First-principles data

PtZn5 (P-62m) by r²SCAN → nearest neighbours (Zn–Zn) 2.66 Å, nearest neighbours (Pt–Zn) 2.67 Å
Mn1 O6 Ra2 Th1 (Fm-3m) by r2SCAN+U → nearest neighbours (Mn–O) 1.95 Å, nearest neighbours (Th–O) 2.29 Å, nearest neighbours (Ra–O) 3.00 Å
Fe2 Mo1 Pt8 (C2/m) by r²SCAN → nearest neighbours (Fe–Pt) 2.62 Å, nearest neighbours (Pt–Pt) 2.70 Å, nearest neighbours (Mo–Pt) 2.74 Å
K3SmNb2O8 (P-3m1) by r²SCAN → nearest neighbours (Nb–O) 1.79 Å, nearest neighbours (Sm–O) 2.32 Å, nearest neighbours (K–O) 2.48 Å